{"compound": "Zn2Co2ZrHf", "space_group": "Amm2", "method": "r²SCAN", "maximum first-shell Zr–neighbour separation r_max [Å]": 3.310}